Simulation summary

With DFT-r2SCAN, we obtain for Sc2MoAg in P4/mmm an ε′(633 nm) of -3.1 and an Im(ε) at 633 nm of 18.